Computed values

Ge1 Na1 Sb1 (#156)
functional: PBEsol
elastic stiffness c44: 12.44 GPa
isotropic Poisson ratio (VRH): 0.251
polycrystalline longitudinal elastic wave velocity vl: 3.502 km/s
transverse wave speed cT in a polycrystalline solid: 2.020 km/s
θD from elastic constants: 221.8 K

AlPSiS (P3m1)
functional: PET-MAD-S 1.6+D3(BJ) (machine-learned potential)
elastic stiffness c44: 9.08 GPa
isotropic Poisson ratio (VRH): 0.244

Cu1 Na4 O2 Rb1 Se1 (#123)
functional: MACE-MPA-0 (machine-learned potential)
elastic stiffness c44: 9.76 GPa
isotropic Poisson ratio (VRH): 0.293
polycrystalline longitudinal elastic wave velocity vl: 4.567 km/s
transverse wave speed cT in a polycrystalline solid: 2.471 km/s
θD from elastic constants: 289.2 K

Au1 Cu2 In2 Ni1 Zr2 (#115)
functional: SevenNet-l3i5 (machine-learned potential)
elastic stiffness c44: 37.28 GPa
isotropic Poisson ratio (VRH): 0.391
polycrystalline longitudinal elastic wave velocity vl: 3.899 km/s
transverse wave speed cT in a polycrystalline solid: 1.647 km/s
θD from elastic constants: 214.5 K

Sb2O2Se (I4/mmm)
functional: SevenNet-0 (machine-learned potential)
elastic stiffness c44: 10.54 GPa
isotropic Poisson ratio (VRH): 0.360

Pt
functional: vdW-DF-cx
elastic stiffness c44: 90.39 GPa
isotropic Poisson ratio (VRH): 0.389
polycrystalline longitudinal elastic wave velocity vl: 4.196 km/s
transverse wave speed cT in a polycrystalline solid: 1.791 km/s
θD from elastic constants: 243.7 K
experiment: C44 = 76.5 GPa (fcc), Poisson's ratio = 0.38 (fcc, commercial purity), longitudinal speed of sound = 4.131 km/s (298 K, quasi-isotropic), transverse speed of sound = 1730 m/s (293 K), Debye temperature = 240 K (fcc)

C2 Mo1 Ta1 (#174)
functional: PET-MAD-S 1.6 (machine-learned potential)
elastic stiffness c44: 153.9 GPa
isotropic Poisson ratio (VRH): 0.294
polycrystalline longitudinal elastic wave velocity vl: 6.553 km/s
transverse wave speed cT in a polycrystalline solid: 3.541 km/s
θD from elastic constants: 521.2 K

C4H12Br2CuN20 (P4nc), on the lattice of C4H12Cl2CuN20
functional: r²SCAN+D3(BJ)
elastic stiffness c44: 10.80 GPa
maximum spin magnetic moment on a single atom: 0.690 Bohr magnetons
isotropic Poisson ratio (VRH): 0.327
polycrystalline longitudinal elastic wave velocity vl: 4.301 km/s
transverse wave speed cT in a polycrystalline solid: 2.183 km/s
θD from elastic constants: 338.8 K